First-principles data

HgRhY2 (No. 225) by PBEsol -> atomic volume 21.9 Å³/atom